r²SCAN predicts that a (001) slab of B₃Mn₂ in Cmcm (B3Mn2 termination above B3Mn2) has an E_vac − EF of 5.0 eV.
GGA-PBEsol gives a (101̄2) slab of N₃ScZr₂ in P3̄m1 an E_vac − EF of 2.3 eV.
r²SCAN gives a (331) slab of L21 AlNi₂V (spin polarisation off) an E_vac − EF of 4.7 eV.
r²SCAN predicts that a (101̄0) slab of BaSn₅ in P6/mmm (BaSn termination above 2 Sn) has an E_vac − EF of 2.8 eV.
r²SCAN predicts that a (001) slab of Br₄Cl₂IrK₂ in C2/m (film 17.5 angstroms in thickness) has an E_vac − EF of 6.0 eV.
r²SCAN gives a (201̄) slab of Al₃Co₂La₃ in C2/m (half a layer of La termination above La and Al) an E_vac − EF of 2.6 eV.
r²SCAN predicts that a (010) slab of AlNb₅ in Cmmm (film 13.6 angstroms in thickness) has an E_vac − EF of 4.8 eV.
r²SCAN gives a (101) slab of HfMnSi in Pnma an E_vac − EF of 3.8 eV.
r²SCAN gives a (101̄1) slab of hexagonal nickel selenide (half a layer of Ni termination above Se) an E_vac − EF of 5.2 eV.
r²SCAN gives a (110) slab of Dy₂Ge₂Mg in P4/mbm (Dy termination above Ge) an E_vac − EF of 2.8 eV.
r²SCAN gives a (310) slab of Hf₂Ni in I4/mcm (spin polarisation off) an E_vac − EF of 3.8 eV.
r²SCAN gives the (100) surface of La5Rh4 in Pnma (ending in Rh over 2 La and 2 La) an E_vac − EF of 2.7 eV.